Simulation summary

We ran r²SCAN on defect pyrochlore potassium tantalate and found that its volume of the conventional unit cell (Z = 16) is 1184 Å³.
We ran rigid-ion Morse (force field) on TiSrLi2O4 [I-42m, no. 121] and found that its volume of the conventional unit cell (16 atoms) is 197.0 Å³.
When PtCu5Co4 [P3m1] is calculated with EAM (force field), the volume of the conventional unit cell is 117.7 Å³ and the number of formula units Z is 1.
We ran PET-MAD-S 1.6 (machine-learned potential) on CuYS2 [Cm, no. 8] and found that its volume of the conventional unit cell (Z = 2) is 162.6 Å³.
We ran PET-OMat-S (machine-learned potential) on SnPbSTe [P4/mmm, no. 123] and found that its volume of the conventional unit cell is 122.4 Å³ and its number of formula units Z is 1.
We ran B3LYP on CdYb2S4 thiospinel and found that its volume of the conventional unit cell is 1429 Å³, its number of formula units Z is 8 and its volume per atom is 25.51 Å³.
When Cd4S2SeTe [Cm] is calculated with MS2, the volume of the conventional unit cell is 453.4 Å³ and the number of atoms in the cell is 16.
We ran PBE0 on A15 PbNb3 [Pm-3n, no. 223] and found that its volume of the conventional unit cell is 151.3 Å³ and its number of atoms in the cell is 8.
We ran r²SCAN on VTlCs2Se4 [I-42m, no. 121] and found that its volume of the conventional unit cell is 576.4 Å³ and its number of atoms in the cell is 16.
When CsKPtTe3 [P-1] is calculated with r²SCAN+rVV10, the volume of the conventional unit cell (Z = 2) is 455.9 Å³.
We ran r²SCAN on HgMgLiP [F-43m, no. 216] and found that its volume of the conventional unit cell is 289.1 Å³ and its number of atoms in the cell is 16.
When AsAlNP [Pmm2, no. 25] is calculated with GGA-PBEsol, the volume of the conventional unit cell is 61.38 Å³, the number of atoms in the cell is 4 and the volume per atom is 15.35 Å³.
We ran r²SCAN on Mn2Si [P63/mmc] and found that its volume of the conventional unit cell (Z = 2) is 75.90 Å³ and its volume per atom is 12.65 Å³.
We ran r²SCAN+rVV10 on Ca2LiSbO [P4/mmm, no. 123] and found that its volume of the conventional unit cell is 97.90 Å³ and its number of formula units Z is 1.
When Sn8PtZn3 [Pm-3m, no. 221] is calculated with GGA-PBEsol, the volume of the conventional unit cell is 285.8 Å³ and the number of atoms in the cell is 12.
We ran HSE06 on Rh5Pt [Cmmm] and found that its volume of the conventional unit cell is 165.1 Å³, its number of formula units Z is 2 and its volume per atom is 13.76 Å³.
We ran GGA-PBEsol on SnIrCa [P-62m, no. 189] and found that its volume of the conventional unit cell is 188.6 Å³, its number of formula units Z is 3 and its volume per atom is 20.96 Å³.
When rhombohedral boron carbide [R-3m, no. 166] is calculated with revPBE+D3, the volume of the conventional unit cell (hexagonal axes, 45 atoms) is 325.8 Å³ and the volume per atom is 7.240 Å³.
We ran LDA on RuO2 (ruthenium dioxide) [Pa-3, no. 205] and found that its volume of the conventional unit cell (Z = 4) is 109.2 Å³.
When Pb3Cd2ZnV [C2/m, no. 12] is calculated with SevenNet-l3i5 (machine-learned potential) (remark: not the ground state), the volume of the conventional unit cell is 369.6 Å³ and the number of formula units Z is 2.
We ran PET-MAD-S 1.6+D3(BJ) (machine-learned potential) on Hg2CdMgTe4 [R3m, no. 160] and found that its volume of the conventional unit cell (hexagonal axes) is 823.8 Å³ and its number of formula units Z is 3.
When Ca2Nb2O7 [Cc] is calculated with r²SCAN, the volume of the conventional unit cell (Z = 4) is 569.8 Å³.
We ran MACE-MPA-0 (machine-learned potential) on Cd3SSeTe [P3m1, no. 156] and found that its volume of the conventional unit cell (6 atoms) is 185.8 Å³.
We ran PET-MAD-S 1.6 (machine-learned potential) on Pb2SrTe3 [Immm, no. 71] and found that its volume of the conventional unit cell (12 atoms) is 429.7 Å³ and its volume per atom is 35.81 Å³.